DFT results

[r2SCAN+U] BaZnFe6O11 (R-3m): magnetisation μ0M = 0.53 T [experimental value: saturation magnetisation 0.28 T (Y-type hexagonal ferrite, single crystal)]
[r²SCAN] Ti2Co3Ge2 (R3m): magnetisation μ0M = 0.13 T, degree of spin polarisation at the Fermi energy = 100 %
[r2SCAN+rVV10] CuSiF6·4H2O (P21/c, monoclinic): magnetisation μ0M = 0.068 T
[r²SCAN] MnNi2 (Pnma, orthorhombic): magnetisation μ0M = 1.70 T, degree of spin polarisation at the Fermi energy = -54 %
[r²SCAN] Mn3V2Zr (P4/mmm, tetragonal): magnetisation μ0M = 0.44 T, degree of spin polarisation at the Fermi energy = 6 %
[r²SCAN] Fr2EuF4 (I4/mmm): magnetisation μ0M = 0.46 T, degree of spin polarisation at the Fermi energy = 90 %
[r2SCAN+U+rVV10] Br4Cs2I2V (I4/mmm, tetragonal): magnetisation μ0M = 0.036 T
[r²SCAN] Co5Ir4 (I4/mmm, tetragonal): magnetisation μ0M = 1.04 T, degree of spin polarisation at the Fermi energy = -30 %